DFT results

tetragonal HgBeTe2 in I-42d, No. 122 by derived from G0W0@HSE06 -> Eg(G0W0) − Eg(HSE06) 0.31 eV